Computed values

Compound  Symmetry  Theory  Result
monoclinic YSc2Al2N5  C2/m, #12  PET-OMat-S (machine-learned potential)  cell volume V (40 atoms) 441.2 Å³; volume per atom 11.03 Å³
tetragonal Pb3Hf2NbO9  P4/mmm, #123  SevenNet-l3i5 (machine-learned potential)  volume of the conventional unit cell 213.3 Å³; number of formula units Z 1